Computed values

With r2SCAN+rVV10, we obtain for Y5SbSe4 (Immm) a band centre from the Fermi level (filled shells, Se 4p) of -5.22 eV. With r2SCAN+rVV10, we obtain for Y4BiSe3 (Cmmm) a band centre from the Fermi level (filled shells, Se 4p) of -5.19 eV. Calculations on tetragonal ThPS (#129) with r2SCAN yield a band centre from the Fermi level (filled shells, S 3p) of -4.54 eV. Calculations on monoclinic BaCeCuS4 (#11) with r2SCAN yield a band centre from the Fermi level (filled shells, Cu 3d) of -2.79 eV, an electrons per atom (filled shells, S 3p) of 4.7 and a band centre from the Fermi level (filled shells, S 3p) of -2.95 eV. With r2SCAN+rVV10, we obtain for Mg2In5Bi5 (C2/m) a band centre from the Fermi level (filled shells, Bi 6p) of -2.70 eV. Calculations on orthorhombic La3SnSb2 (#71) with r2SCAN+rVV10 yield a band centre from the Fermi level (filled shells, Sn 5p) of -0.84 eV, an electrons per atom (filled shells, Sb 5s) of 1.5, a band centre from the Fermi level (filled shells, Sb 5s) of -8.37 eV, an electrons per atom (filled shells, Sb 5p) of 3.8 and a band centre from the Fermi level (filled shells, Sb 5p) of -1.58 eV. Calculations on triclinic Hg3GaI (#1) with r2SCAN+rVV10 yield a band centre from the Fermi level (filled shells, I 5p) of -2.91 eV. Calculations on monoclinic La4SiBiTe2 (#10) with r2SCAN+rVV10 yield a band centre from the Fermi level (filled shells, Bi 6s) of -10.73 eV, an electrons per atom (filled shells, Bi 6p) of 3.6, a band centre from the Fermi level (filled shells, Bi 6p) of -2.16 eV, an electrons per atom (filled shells, Te 5s) of 1.6, a band centre from the Fermi level (filled shells, Te 5s) of -11.83 eV and an electrons per atom (filled shells, Te 5p) of 4.5.